Calculated properties

compound & theory & remark & result \\
\hline
glassy (SiO₂)₀.₅₇₁(La₂O₃)₀.₁₄₃(ZrO₂)₀.₂₈₆ & r2SCAN+rVV10 & a learned potential made the glass & harmonic specific heat at 100 K 0.200 kJ/(kg K); harmonic specific heat at 150 K 0.299 kJ/(kg K); harmonic specific heat at 200 K 0.377 kJ/(kg K); harmonic specific heat at 250 K 0.438 kJ/(kg K); harmonic specific heat at 300 K 0.486 kJ/(kg K); harmonic specific heat at 400 K 0.554 kJ/(kg K) \\
amorphous Ge8S56Se36 & r2SCAN+rVV10 & a learned potential made the glass & harmonic specific heat at 500 K 0.460 kJ/(kg K); harmonic specific heat at 600 K 0.465 kJ/(kg K) \\
glassy Ge₁₃Sb₅₄Te₃₃ (at.%) & r2SCAN+rVV10 & a learned potential made the glass & harmonic specific heat at 500 K 0.211 kJ/(kg K); harmonic specific heat at 600 K 0.211 kJ/(kg K) \\
glassy As₁₄Sb₁₆Se₇₀ (at.%) & r2SCAN+rVV10 & a learned potential made the glass & harmonic specific heat at 100 K 0.216 kJ/(kg K); harmonic specific heat at 150 K 0.251 kJ/(kg K); harmonic specific heat at 200 K 0.267 kJ/(kg K); harmonic specific heat at 250 K 0.276 kJ/(kg K); harmonic specific heat at 300 K 0.281 kJ/(kg K); harmonic specific heat at 400 K 0.286 kJ/(kg K) \\
amorphous Mo72B28 & DFT (r2SCAN) & a learned potential made the glass & harmonic specific heat at 500 K 0.323 kJ/(kg K); harmonic specific heat at 600 K 0.329 kJ/(kg K) \\
glassy Si₀.₅₅La₀.₂₆Zr₀.₁₉O₁.₀₃N₀.₅₆ & r2SCAN+rVV10 & a learned potential made the glass & harmonic specific heat at 100 K 0.183 kJ/(kg K); harmonic specific heat at 150 K 0.277 kJ/(kg K); harmonic specific heat at 200 K 0.353 kJ/(kg K); harmonic specific heat at 250 K 0.414 kJ/(kg K); harmonic specific heat at 300 K 0.463 kJ/(kg K); harmonic specific heat at 400 K 0.534 kJ/(kg K) \\
glassy Si₀.₈₂Al₀.₁₈O₁.₃₂N₀.₃₉ & r2SCAN+rVV10 & a learned potential made the glass & harmonic specific heat at 100 K 0.235 kJ/(kg K); harmonic specific heat at 150 K 0.390 kJ/(kg K); harmonic specific heat at 200 K 0.523 kJ/(kg K); harmonic specific heat at 250 K 0.637 kJ/(kg K); harmonic specific heat at 300 K 0.732 kJ/(kg K); harmonic specific heat at 400 K 0.877 kJ/(kg K) \\
glassy (Al₂O₃)₀.₃₈₃(BaO)₀.₃₅₅(SiO₂)₀.₂₂₇(B₂O₃)₀.₀₃₅ & r2SCAN+rVV10 & a learned potential made the glass & harmonic specific heat at 100 K 0.220 kJ/(kg K); harmonic specific heat at 150 K 0.323 kJ/(kg K); harmonic specific heat at 200 K 0.408 kJ/(kg K); harmonic specific heat at 250 K 0.477 kJ/(kg K); harmonic specific heat at 300 K 0.533 kJ/(kg K); harmonic specific heat at 400 K 0.613 kJ/(kg K) \\
glassy (Ga₂O₃)₀.₁₉(SiO₂)₀.₃₃₃(WO₃)₀.₂₃₈(ZnO)₀.₂₃₈ & r2SCAN+rVV10 & a learned potential made the glass & harmonic specific heat at 500 K 0.550 kJ/(kg K); harmonic specific heat at 600 K 0.575 kJ/(kg K) \\
glassy Ge₃₆As₂₀Se₄₄ (at.%) & r2SCAN+rVV10 & a learned potential made the glass & harmonic specific heat at 100 K 0.221 kJ/(kg K); harmonic specific heat at 150 K 0.269 kJ/(kg K); harmonic specific heat at 200 K 0.292 kJ/(kg K); harmonic specific heat at 250 K 0.304 kJ/(kg K); harmonic specific heat at 300 K 0.311 kJ/(kg K); harmonic specific heat at 400 K 0.318 kJ/(kg K) \\
a-Co₆₀Hf₁₉Si₅B₁₆ (at.%) & DFT (r2SCAN) & a learned potential made the glass & harmonic specific heat at 100 K 0.173 kJ/(kg K); harmonic specific heat at 150 K 0.232 kJ/(kg K); harmonic specific heat at 200 K 0.267 kJ/(kg K); harmonic specific heat at 250 K 0.289 kJ/(kg K); harmonic specific heat at 300 K 0.303 kJ/(kg K); harmonic specific heat at 400 K 0.319 kJ/(kg K) \\
glassy In₂O₃–ZnO (37.9 mol% In₂O₃, 62.1 mol% ZnO) & r2SCAN+rVV10 & a learned potential made the glass & harmonic specific heat at 100 K 0.191 kJ/(kg K); harmonic specific heat at 150 K 0.272 kJ/(kg K); harmonic specific heat at 200 K 0.332 kJ/(kg K); harmonic specific heat at 250 K 0.375 kJ/(kg K); harmonic specific heat at 300 K 0.405 kJ/(kg K); harmonic specific heat at 400 K 0.441 kJ/(kg K) \\